First-principles data

hafnium titanium nickel arsenide (Hf2TiNi4As4) (space group Pm, monoclinic) by r²SCAN => cell volume V (11 atoms) 168.2 Å³
Cd2TeS (space group P4/mmm, tetragonal) by GGA-PBEsol => unit cell volume (4 atoms) 94.44 Å³
3C-SiC (space group F-43m) by r²SCAN => conventional cell volume (8 atoms) 82.56 Å³
Pt3Fe4 intermetallic (space group I4/mmm, tetragonal) by GGA-PBEsol => unit cell volume 183.4 Å³, number of atoms in the cell 14
SnRaLiNaS4 (space group I-4, tetragonal) by HSE => cell volume 414.6 Å³, number of atoms in the cell 16
wurtzite MgS by optB86b-vdW => unit cell volume (Z = 2) 90.75 Å³, volume per atom 22.69 Å³
zirconium aluminum antimonide (Zr10Al3Sb3) (space group P-62m, hexagonal) by r²SCAN => unit cell volume 347.0 Å³, number of atoms in the cell 16
Ir3Co4Ni intermetallic (space group P4mm, tetragonal) by r²SCAN (remark: doubtful) => cell volume V 98.86 Å³, number of atoms in the cell 8